First-principles data

Rb2SiP2 (space group Ibam) by r2SCAN+rVV10 => unit cell volume (Z = 4) 583.6 Å³
tetragonal Cs<sub>2</sub>Na<sub>2</sub>SeIBr (space group I4mm) by DFT (LDA) (remark: doubtful: it relaxed to a cell whose proportions differ from the given one's by over 8%) => volume of the conventional unit cell 544.0 Å³, number of atoms in the cell 14
tetragonal ScZrN<sub>2</sub> (space group P4/mmm) by optPBE-vdW => unit-cell volume (4 atoms) 47.53 Å³, volume per atom 11.88 Å³
PdNiSi2 (space group Pmm2) by HSEsol => unit cell volume 49.71 Å³, number of atoms in the cell 4
rhombohedral Mg<sub>3</sub>Al<sub>2</sub>O<sub>6</sub> (space group R3m) by DFT-PBEsol => volume of the unit cell (hexagonal axes) 347.0 Å³, number of atoms in the cell 33
orthorhombic CrCoSi (space group Pnma) by DFT (r2SCAN) => conventional cell volume (Z = 4) 143.5 Å³
δ-Ni<sub>2</sub>Al<sub>3</sub> by BEEF-vdW => cell volume V 69.81 Å³, number of atoms in the cell 5, volume per atom 13.96 Å³
monoclinic Hf<sub>23</sub>Ti<sub>8</sub>MoO<sub>64</sub> (space group Cm) by DFT (r2SCAN) => unit-cell volume (192 atoms) 2089 Å³